First-principles data

crystal & space group & system & functional & remark & result & observed \\
\hline
Al4CO4 & Cmc21 & at 300 K & DFT-r2SCAN & - & lattice contribution to the thermal conductivity parallel to a 60 W m-1 K-1; LTC along the b-axis 37 W m-1 K-1; c-axis phonon thermal conductivity k$_{ph}$ 46 W m-1 K-1 & - \\
orthorhombic Ba$_2$BiInSe$_5$ & Cmc2$_1$ & T = 300 K & r2SCAN+rVV10 & - & lattice contribution to the thermal conductivity parallel to a 2.1 W m-1 K-1; LTC along the b-axis 0.72 W m-1 K-1; c-axis phonon thermal conductivity k$_{ph}$ 0.87 W m-1 K-1 & - \\
orthorhombic Sr$_2$BN$_2$Cl & Pnma & T = 300 K & DFT-r2SCAN & - & lattice component of thermal conductivity (κ$_l$) 2.2 W m-1 K-1; isotopically pure κ$_{ph}$ 2.2 W m-1 K-1; phonon thermal conductivity for a grain size of 100 nm 1.8 W m-1 K-1; lattice contribution to the thermal diffusivity 1.4 mm²/s; heat capacity at constant volume (C$_v$) 1.64 MJ/(m³ K); anharmonic phonon linewidth as a percentage of phonon frequency (weighted by heat capacity) 2.3 & - \\
defect chalcopyrite HgGa2Se4 & I-4 & at 600 K & r2SCAN+rVV10 & - & lattice contribution to the thermal conductivity parallel to a 1.0 W m-1 K-1; LTC along the b-axis 1.0 W m-1 K-1; c-axis phonon thermal conductivity k$_{ph}$ 0.99 W m-1 K-1 & - \\
parawollastonite (calcium metasilicate) & P2$_1$/c & T = 300 K & DFT-r2SCAN & - & lattice component of thermal conductivity (κ$_l$) 4.5 W m-1 K-1; isotopically pure κ$_{ph}$ 4.6 W m-1 K-1; phonon thermal conductivity for a grain size of 100 nm 3.2 W m-1 K-1; lattice contribution to the thermal diffusivity 2.1 mm²/s; heat capacity at constant volume (C$_v$) 2.13 MJ/(m³ K); anharmonic phonon linewidth as a percentage of phonon frequency (weighted by heat capacity) 2.0 & CaSiO3 (wollastonite, P-1): thermal conductivity = 4.03 W/(m K) (polycrystal, 298 K, mineral aggregate, average over orientations) \\
La2CuP2O & C2/m & at 300 K & DFT-r2SCAN & - & lattice component of thermal conductivity (κ$_l$) 4.7 W m-1 K-1; isotopically pure κ$_{ph}$ 4.7 W m-1 K-1; phonon thermal conductivity for a grain size of 100 nm 3.1 W m-1 K-1; lattice contribution to the thermal diffusivity 2.5 mm²/s; heat capacity at constant volume (C$_v$) 1.87 MJ/(m³ K); anharmonic phonon linewidth as a percentage of phonon frequency (weighted by heat capacity) 1.6 & - \\
monoclinic Sr$_2$SiTe$_2$S$_2$ & P2$_1$/m & T = 300 K & r2SCAN+rVV10 & - & lattice component of thermal conductivity (κ$_l$) 1.1 W m-1 K-1; isotopically pure κ$_{ph}$ 1.1 W m-1 K-1; phonon thermal conductivity for a grain size of 100 nm 0.85 W m-1 K-1; lattice contribution to the thermal diffusivity 0.82 mm²/s; heat capacity at constant volume (C$_v$) 1.35 MJ/(m³ K); anharmonic phonon linewidth as a percentage of phonon frequency (weighted by heat capacity) 3.1 & - \\
Mn2Ga2Se5 & P-3m1 & at 300 K & r2SCAN+rVV10 & - & lattice contribution to the thermal conductivity parallel to a 4.0 W m-1 K-1; LTC along the b-axis 4.0 W m-1 K-1; c-axis phonon thermal conductivity k$_{ph}$ 0.85 W m-1 K-1 & - \\
trigonal HgGeTe & P3m1 & T = 300 K & r2SCAN+rVV10 & metallic, and in good metals electrons carry most of the heat; the lattice part leaves out scattering by electrons, so may be too high & lattice component of thermal conductivity (κ$_l$) 1.0 W m-1 K-1; isotopically pure κ$_{ph}$ 1.0 W m-1 K-1; phonon thermal conductivity for a grain size of 100 nm 0.91 W m-1 K-1; lattice contribution to the thermal diffusivity 0.67 mm²/s; heat capacity at constant volume (C$_v$) 1.51 MJ/(m³ K); anharmonic phonon linewidth as a percentage of phonon frequency (weighted by heat capacity) 5.9 & - \\
monoclinic SnW$_2$O$_8$ & P2/c & T = 300 K & DFT-r2SCAN & - & lattice component of thermal conductivity (κ$_l$) 9.0 W m-1 K-1; isotopically pure κ$_{ph}$ 9.1 W m-1 K-1; phonon thermal conductivity for a grain size of 100 nm 4.8 W m-1 K-1; lattice contribution to the thermal diffusivity 3.7 mm²/s; heat capacity at constant volume (C$_v$) 2.41 MJ/(m³ K); anharmonic phonon linewidth as a percentage of phonon frequency (weighted by heat capacity) 1.4 & - \\
BaLa2Se4 & Pnma & at 600 K & r2SCAN+rVV10 & - & lattice component of thermal conductivity (κ$_l$) 0.80 W m-1 K-1; isotopically pure κ$_{ph}$ 0.81 W m-1 K-1; phonon thermal conductivity for a grain size of 100 nm 0.73 W m-1 K-1; lattice contribution to the thermal diffusivity 0.60 mm²/s; heat capacity at constant volume (C$_v$) 1.33 MJ/(m³ K); anharmonic phonon linewidth as a percentage of phonon frequency (weighted by heat capacity) 3.5 & - \\
tetragonal NdBi$_2$O$_4$I & P4/mmm & T = 600 K & DFT-r2SCAN & - & lattice component of thermal conductivity (κ$_l$) 2.5 W m-1 K-1; isotopically pure κ$_{ph}$ 2.5 W m-1 K-1; phonon thermal conductivity for a grain size of 100 nm 2.2 W m-1 K-1; lattice contribution to the thermal diffusivity 1.2 mm²/s; heat capacity at constant volume (C$_v$) 2.07 MJ/(m³ K); anharmonic phonon linewidth as a percentage of phonon frequency (weighted by heat capacity) 7.3 & - \\
orthorhombic Al$_4$SnS$_7$ & Pmn2$_1$ & T = 600 K & DFT-r2SCAN & - & lattice component of thermal conductivity (κ$_l$) 1.8 W m-1 K-1; isotopically pure κ$_{ph}$ 1.8 W m-1 K-1; phonon thermal conductivity for a grain size of 100 nm 1.3 W m-1 K-1; lattice contribution to the thermal diffusivity 1.1 mm²/s; heat capacity at constant volume (C$_v$) 1.66 MJ/(m³ K); anharmonic phonon linewidth as a percentage of phonon frequency (weighted by heat capacity) 2.9 & - \\
BaSrS2 & P4/nmm & at 600 K & r2SCAN+rVV10 & - & lattice component of thermal conductivity (κ$_l$) 2.5 W m-1 K-1; isotopically pure κ$_{ph}$ 2.6 W m-1 K-1; phonon thermal conductivity for a grain size of 100 nm 1.7 W m-1 K-1; lattice contribution to the thermal diffusivity 1.9 mm²/s; heat capacity at constant volume (C$_v$) 1.36 MJ/(m³ K); anharmonic phonon linewidth as a percentage of phonon frequency (weighted by heat capacity) 4.7 & - \\
tetragonal InAlSe$_2$ & I4/mcm & T = 300 K & r2SCAN+rVV10 & - & lattice contribution to the thermal conductivity parallel to a 0.98 W m-1 K-1; LTC along the b-axis 0.98 W m-1 K-1; c-axis phonon thermal conductivity k$_{ph}$ 6.6 W m-1 K-1 & - \\
orthorhombic BaAu$_2$P$_4$ & Fddd & T = 300 K & DFT-r2SCAN & - & lattice component of thermal conductivity (κ$_l$) 3.1 W m-1 K-1; isotopically pure κ$_{ph}$ 3.1 W m-1 K-1; phonon thermal conductivity for a grain size of 100 nm 2.7 W m-1 K-1; lattice contribution to the thermal diffusivity 1.9 mm²/s; heat capacity at constant volume (C$_v$) 1.59 MJ/(m³ K); anharmonic phonon linewidth as a percentage of phonon frequency (weighted by heat capacity) 1.2 & - \\
triclinic FeB$_2$O$_4$ & P-1 & T = 300 K & r2SCAN+U & - & lattice contribution to the thermal conductivity parallel to a 19 W m-1 K-1; LTC along the b-axis 11 W m-1 K-1; c-axis phonon thermal conductivity k$_{ph}$ 10 W m-1 K-1 & - \\
rhombohedral CoAl$_2$Cr$_3$S$_8$ & R3m & T = 300 K & DFT-r2SCAN & - & lattice component of thermal conductivity (κ$_l$) 13 W m-1 K-1; isotopically pure κ$_{ph}$ 13 W m-1 K-1; phonon thermal conductivity for a grain size of 100 nm 5.8 W m-1 K-1; lattice contribution to the thermal diffusivity 6.2 mm²/s; heat capacity at constant volume (C$_v$) 2.05 MJ/(m³ K); anharmonic phonon linewidth as a percentage of phonon frequency (weighted by heat capacity) 0.73 & - \\
monoclinic Mg$_3$PtO$_2$(BO$_3$)$_2$ & C2/m & T = 300 K & DFT-r2SCAN & - & lattice component of thermal conductivity (κ$_l$) 24 W m-1 K-1; isotopically pure κ$_{ph}$ 24 W m-1 K-1; phonon thermal conductivity for a grain size of 100 nm 14 W m-1 K-1; lattice contribution to the thermal diffusivity 8.7 mm²/s; heat capacity at constant volume (C$_v$) 2.73 MJ/(m³ K); anharmonic phonon linewidth as a percentage of phonon frequency (weighted by heat capacity) 0.82 & - \\
stannite-type CoCu$_{2}$S$_{4}$Si & - & at 300 K & DFT-r2SCAN & - & lattice component of thermal conductivity (κ$_l$) 9.4 W m-1 K-1; isotopically pure κ$_{ph}$ 9.5 W m-1 K-1; phonon thermal conductivity for a grain size of 100 nm 3.9 W m-1 K-1; lattice contribution to the thermal diffusivity 4.6 mm²/s; heat capacity at constant volume (C$_v$) 2.06 MJ/(m³ K); anharmonic phonon linewidth as a percentage of phonon frequency (weighted by heat capacity) 2.0 & - \\
NaMnCl3 & R-3 & at 300 K & r2SCAN+U & - & lattice contribution to the thermal conductivity parallel to a 1.5 W m-1 K-1; LTC along the b-axis 1.5 W m-1 K-1; c-axis phonon thermal conductivity k$_{ph}$ 1.1 W m-1 K-1 & - \\
orthorhombic Ba$_2$Sn & Pnma & T = 300 K & DFT-r2SCAN & - & lattice component of thermal conductivity (κ$_l$) 0.79 W m-1 K-1; isotopically pure κ$_{ph}$ 0.79 W m-1 K-1; phonon thermal conductivity for a grain size of 100 nm 0.65 W m-1 K-1; lattice contribution to the thermal diffusivity 0.86 mm²/s; heat capacity at constant volume (C$_v$) 0.92 MJ/(m³ K); anharmonic phonon linewidth as a percentage of phonon frequency (weighted by heat capacity) 2.9 & - \\
rhombohedral CaMn(BO$_3$)$_2$ & R-3 & T = 600 K & r2SCAN+U & - & lattice contribution to the thermal conductivity parallel to a 7.9 W m-1 K-1; LTC along the b-axis 7.9 W m-1 K-1; c-axis phonon thermal conductivity k$_{ph}$ 4.1 W m-1 K-1 & - \\
rock salt manganese mononitride & - & T = 300 K & DFT-r2SCAN & metallic, and in good metals electrons carry most of the heat; the lattice part leaves out scattering by electrons, so may be too high & lattice component of thermal conductivity (κ$_l$) 26 W m-1 K-1; isotopically pure κ$_{ph}$ 26 W m-1 K-1; phonon thermal conductivity for a grain size of 100 nm 17 W m-1 K-1; lattice contribution to the thermal diffusivity 7.2 mm²/s; heat capacity at constant volume (C$_v$) 3.66 MJ/(m³ K); anharmonic phonon linewidth as a percentage of phonon frequency (weighted by heat capacity) 1.4 & - \\
monoclinic AgGe$_2$As$_3$ & Cc & T = 300 K & DFT-r2SCAN & metallic, and in good metals electrons carry most of the heat; the lattice part leaves out scattering by electrons, so may be too high & lattice contribution to the thermal conductivity parallel to a 4.5 W m-1 K-1; LTC along the b-axis 3.6 W m-1 K-1; c-axis phonon thermal conductivity k$_{ph}$ 3.9 W m-1 K-1 & - \\
Ba3FeUS6 & R-3c & at 300 K & r2SCAN+rVV10 & - & lattice component of thermal conductivity (κ$_l$) 1.6 W m-1 K-1; isotopically pure κ$_{ph}$ 1.6 W m-1 K-1; phonon thermal conductivity for a grain size of 100 nm 1.1 W m-1 K-1; lattice contribution to the thermal diffusivity 1.0 mm²/s; heat capacity at constant volume (C$_v$) 1.53 MJ/(m³ K); anharmonic phonon linewidth as a percentage of phonon frequency (weighted by heat capacity) 3.4 & - \\
orthorhombic Fe$_3$Al$_2$Si$_4$ & Cmcm & T = 300 K & DFT-r2SCAN & - & lattice contribution to the thermal conductivity parallel to a 9.5 W m-1 K-1; LTC along the b-axis 6.7 W m-1 K-1; c-axis phonon thermal conductivity k$_{ph}$ 8.3 W m-1 K-1 & - \\
Rb3Cu2Cl7 & Ccce & at 300 K & r2SCAN+rVV10 & - & lattice contribution to the thermal conductivity parallel to a 0.64 W m-1 K-1; LTC along the b-axis 0.55 W m-1 K-1; c-axis phonon thermal conductivity k$_{ph}$ 0.64 W m-1 K-1 & - \\
orthorhombic ZnPd$_2$PtO$_6$ & Cmmm & T = 600 K & DFT-r2SCAN & - & lattice contribution to the thermal conductivity parallel to a 7.2 W m-1 K-1; LTC along the b-axis 6.5 W m-1 K-1; c-axis phonon thermal conductivity k$_{ph}$ 8.9 W m-1 K-1 & - \\
hexagonal K$_3$ScSi$_2$O$_7$ & P6$_3$/mmc & T = 300 K & DFT-r2SCAN & - & lattice contribution to the thermal conductivity parallel to a 2.4 W m-1 K-1; LTC along the b-axis 2.4 W m-1 K-1 & - \\
K2SnSe3 & P-1 & at 300 K & r2SCAN+rVV10 & - & lattice component of thermal conductivity (κ$_l$) 0.63 W m-1 K-1; isotopically pure κ$_{ph}$ 0.63 W m-1 K-1; phonon thermal conductivity for a grain size of 100 nm 0.54 W m-1 K-1; lattice contribution to the thermal diffusivity 0.51 mm²/s; heat capacity at constant volume (C$_v$) 1.23 MJ/(m³ K); anharmonic phonon linewidth as a percentage of phonon frequency (weighted by heat capacity) 5.0 & - \\
demicheleite-(Cl) (bismuth sulfochloride) & Pnma & T = 300 K & r2SCAN+rVV10 & - & lattice component of thermal conductivity (κ$_l$) 1.4 W m-1 K-1; isotopically pure κ$_{ph}$ 1.4 W m-1 K-1; phonon thermal conductivity for a grain size of 100 nm 1.1 W m-1 K-1; lattice contribution to the thermal diffusivity 0.92 mm²/s; heat capacity at constant volume (C$_v$) 1.52 MJ/(m³ K); anharmonic phonon linewidth as a percentage of phonon frequency (weighted by heat capacity) 3.9 & - \\